Formula & Symmetry & Functional & Result \\
\hline
monoclinic Sr$_{3}$Pb$_{3}$Cu$_{3}$O$_{8}$Cl & Pm & r²SCAN+U+rVV10 & Sr 4d contribution to N(E$_{F}$) in states per eV per Sr atom 0.002; Pb 6s contribution to N(E$_{F}$) in states per eV per Pb atom 0.002; Pb 6p contribution to N(E$_{F}$) in states per eV per Pb atom 0.010; Cu 3d contribution to N(E$_{F}$) in states per eV per Cu atom 0.14; O 2p contribution to N(E$_{F}$) in states per eV per O atom 0.058; Cl 3p contribution to N(E$_{F}$) in states per eV per Cl atom 0.007 \\
YMg2SnN & P4/mmm & r2SCAN meta-GGA & Y 4d contribution to N(E$_{F}$) in states per eV per Y atom 0.045; Sn 5s contribution to N(E$_{F}$) in states per eV per Sn atom 0.003; Sn 5p contribution to N(E$_{F}$) in states per eV per Sn atom 0.12; N 2p contribution to N(E$_{F}$) in states per eV per N atom 0.007 \\
orthorhombic ScZr$_{2}$Co & Pnma & r2SCAN meta-GGA & Sc 3d contribution to N(E$_{F}$) in states per eV per Sc atom 0.69; Zr 4d contribution to N(E$_{F}$) in states per eV per Zr atom 0.89; Co 3d contribution to N(E$_{F}$) in states per eV per Co atom 0.48 \\
tetragonal BaAuZn$_{2}$Sn & I4mm & r2SCAN meta-GGA & Ba 5d contribution to N(E$_{F}$) in states per eV per Ba atom 0.60; Au 5d contribution to N(E$_{F}$) in states per eV per Au atom 0.063; Zn 3d contribution to N(E$_{F}$) in states per eV per Zn atom 0.006; Sn 5s contribution to N(E$_{F}$) in states per eV per Sn atom 0.033; Sn 5p contribution to N(E$_{F}$) in states per eV per Sn atom 0.42 \\
hexagonal Zr$_{3}$NiCuAuAl$_{3}$ & P$\bar{6}$ & r2SCAN meta-GGA & Zr 4d contribution to N(E$_{F}$) in states per eV per Zr atom 0.72; Ni 3d contribution to N(E$_{F}$) in states per eV per Ni atom 0.20; Cu 3d contribution to N(E$_{F}$) in states per eV per Cu atom 0.14; Au 5d contribution to N(E$_{F}$) in states per eV per Au atom 0.12; Al 3p contribution to N(E$_{F}$) in states per eV per Al atom 0.19 \\
Zr3TaV8 & R3m & r2SCAN meta-GGA & Zr 4d contribution to N(E$_{F}$) in states per eV per Zr atom 1.28; Ta 5d contribution to N(E$_{F}$) in states per eV per Ta atom 1.05; V 3d contribution to N(E$_{F}$) in states per eV per V atom 1.28 \\
cubic MgIrAgZn & F$\bar{4}$3m & r2SCAN meta-GGA & Ir 5d contribution to N(E$_{F}$) in states per eV per Ir atom 0.48; Ag 4d contribution to N(E$_{F}$) in states per eV per Ag atom 0.067; Zn 3d contribution to N(E$_{F}$) in states per eV per Zn atom 0.010 \\
FeBr2F2 & Cmmm & r²SCAN+U+rVV10 & Fe 3d contribution to N(E$_{F}$) in states per eV per Fe atom 0.065; Br 4p contribution to N(E$_{F}$) in states per eV per Br atom 0.25; F 2p contribution to N(E$_{F}$) in states per eV per F atom 0.002 \\
Sc4Ru3Au & P4/mmm & r2SCAN meta-GGA & Sc 3d contribution to N(E$_{F}$) in states per eV per Sc atom 0.35; Ru 4d contribution to N(E$_{F}$) in states per eV per Ru atom 0.28; Au 5d contribution to N(E$_{F}$) in states per eV per Au atom 0.096 \\
tetragonal Au$_{5}$GaSb & P4/mmm & r2SCAN meta-GGA & Au 5d contribution to N(E$_{F}$) in states per eV per Au atom 0.099; Ga 4s contribution to N(E$_{F}$) in states per eV per Ga atom 0.14; Ga 4p contribution to N(E$_{F}$) in states per eV per Ga atom 0.35; Sb 5s contribution to N(E$_{F}$) in states per eV per Sb atom 0.034; Sb 5p contribution to N(E$_{F}$) in states per eV per Sb atom 0.56 \\
Np2O2Cl5 & C2/m & r²SCAN+U & Np 6d contribution to N(E$_{F}$) in states per eV per Np atom 0.017; Np 5f contribution to N(E$_{F}$) in states per eV per Np atom 0.33; O 2p contribution to N(E$_{F}$) in states per eV per O atom 0.058; Cl 3p contribution to N(E$_{F}$) in states per eV per Cl atom 0.024 \\
orthorhombic Zr$_{8}$Co$_{3}$Zn & C222 & r2SCAN meta-GGA & Zr 4d contribution to N(E$_{F}$) in states per eV per Zr atom 1.12; Co 3d contribution to N(E$_{F}$) in states per eV per Co atom 0.69; Zn 3d contribution to N(E$_{F}$) in states per eV per Zn atom 0.020 \\
FeRh2Zn & P4/mmm & r2SCAN meta-GGA & Fe 3d contribution to N(E$_{F}$) in states per eV per Fe atom 0.19; Rh 4d contribution to N(E$_{F}$) in states per eV per Rh atom 0.46; Zn 3d contribution to N(E$_{F}$) in states per eV per Zn atom 0.013 \\
cubic MgFeRhPd & F$\bar{4}$3m & r2SCAN meta-GGA & Fe 3d contribution to N(E$_{F}$) in states per eV per Fe atom 1.14; Rh 4d contribution to N(E$_{F}$) in states per eV per Rh atom 0.54; Pd 4d contribution to N(E$_{F}$) in states per eV per Pd atom 0.41 \\
Sc8NiCu2 & C2/m & r2SCAN meta-GGA & Sc 3d contribution to N(E$_{F}$) in states per eV per Sc atom 0.58; Ni 3d contribution to N(E$_{F}$) in states per eV per Ni atom 0.35; Cu 3d contribution to N(E$_{F}$) in states per eV per Cu atom 0.060 \\
ScNiIrSn & F-43m & r2SCAN meta-GGA & Sc 3d contribution to N(E$_{F}$) in states per eV per Sc atom 0.25; Ni 3d contribution to N(E$_{F}$) in states per eV per Ni atom 0.70; Ir 5d contribution to N(E$_{F}$) in states per eV per Ir atom 0.46; Sn 5s contribution to N(E$_{F}$) in states per eV per Sn atom 0.038; Sn 5p contribution to N(E$_{F}$) in states per eV per Sn atom 0.22 \\
D03 YMg3 & Fm-3m & r2SCAN meta-GGA & Y 4d contribution to N(E$_{F}$) in states per eV per Y atom 1.04 \\
monoclinic NiAu$_{6}$Zn$_{2}$ & C2/m & r2SCAN meta-GGA & Ni 3d contribution to N(E$_{F}$) in states per eV per Ni atom 0.81; Au 5d contribution to N(E$_{F}$) in states per eV per Au atom 0.068; Zn 3d contribution to N(E$_{F}$) in states per eV per Zn atom 0.005 \\
orthorhombic Ba$_{2}$CuGe$_{3}$ & Fmmm & r2SCAN meta-GGA & Ba 5d contribution to N(E$_{F}$) in states per eV per Ba atom 0.18; Cu 3d contribution to N(E$_{F}$) in states per eV per Cu atom 0.026; Ge 4s contribution to N(E$_{F}$) in states per eV per Ge atom 0.005; Ge 4p contribution to N(E$_{F}$) in states per eV per Ge atom 0.14 \\
tetragonal SrPdAgAs$_{2}$ & P4/nmm & r2SCAN meta-GGA & Sr 4d contribution to N(E$_{F}$) in states per eV per Sr atom 0.14; Pd 4d contribution to N(E$_{F}$) in states per eV per Pd atom 0.26; Ag 4d contribution to N(E$_{F}$) in states per eV per Ag atom 0.081; As 4s contribution to N(E$_{F}$) in states per eV per As atom 0.021; As 4p contribution to N(E$_{F}$) in states per eV per As atom 0.40 \\
YPd5As & P4/mmm & r2SCAN meta-GGA & Y 4d contribution to N(E$_{F}$) in states per eV per Y atom 0.16; Pd 4d contribution to N(E$_{F}$) in states per eV per Pd atom 0.18; As 4s contribution to N(E$_{F}$) in states per eV per As atom 0.053; As 4p contribution to N(E$_{F}$) in states per eV per As atom 0.46 \\
tetragonal Sr$_{2}$PtGa$_{7}$ & P$\bar{4}$m2 & r2SCAN meta-GGA & Sr 4d contribution to N(E$_{F}$) in states per eV per Sr atom 0.30; Pt 5d contribution to N(E$_{F}$) in states per eV per Pt atom 0.30; Ga 4s contribution to N(E$_{F}$) in states per eV per Ga atom 0.057; Ga 4p contribution to N(E$_{F}$) in states per eV per Ga atom 0.26 \\
WCoNi2 & Cmcm & r2SCAN meta-GGA & W 5d contribution to N(E$_{F}$) in states per eV per W atom 0.57; Co 3d contribution to N(E$_{F}$) in states per eV per Co atom 0.43; Ni 3d contribution to N(E$_{F}$) in states per eV per Ni atom 0.32 \\
tetragonal Ni$_{15}$RhZn$_{4}$ & P4/mmm & r2SCAN meta-GGA & Ni 3d contribution to N(E$_{F}$) in states per eV per Ni atom 0.71; Rh 4d contribution to N(E$_{F}$) in states per eV per Rh atom 0.91; Zn 3d contribution to N(E$_{F}$) in states per eV per Zn atom 0.019 \\